Calculated properties

ordered Sc0.5In0.5N in P3m1
functional: r2SCAN
unit cell volume: 60.04 Å³
number of atoms in the cell: 4
volume per atom: 15.01 Å³

intermetallic HfAu3 in Pmmn
functional: revPBE
unit cell volume (Z = 2): 149.6 Å³